At the PBE+U level, Cs3Cr2O2F7 in C2/c (remark: another spin order may be lower) shows a total magnetic moment of 4.00 μB per formula unit.
According to r2SCAN+rVV10, LiBaAs in P-6m2 has a total magnetic moment of 0.00 μB per formula unit.
At the r2SCAN+rVV10 level, Mn3SnTe4 in R-3m shows a total magnetic moment of 0.00 μB per formula unit.
At the r2SCAN+rVV10 level, Ag2S2O5 in P1 shows a total magnetic moment of 0.00 μB per formula unit.
At the r2SCAN level, Ag16Cu8SbO4(PO4)7 in P1 shows a total magnetic moment of 0.00 μB per formula unit.
At the r2SCAN level, BaCr2Se2 in I4/mmm shows a total magnetic moment of 0.00 μB per formula unit.
According to r2SCAN, TaN2 in C2/m has a total magnetic moment of 0.00 μB per formula unit.
At the LDA level, LiPt7 in Fm-3m shows a total magnetic moment of 0.00 μB per formula unit.
According to r2SCAN+rVV10, MgTe in F-43m has a total magnetic moment of 0.00 μB per formula unit.
According to r2SCAN, Pt3Zn in R-3m has a total magnetic moment of 0.00 μB per formula unit.
At the r2SCAN level, TiCrP in Pnma shows a total magnetic moment of 0.00 μB per formula unit.
At the r2SCAN level, CaCuScS3 in Cmcm shows a total magnetic moment of 0.00 μB per formula unit.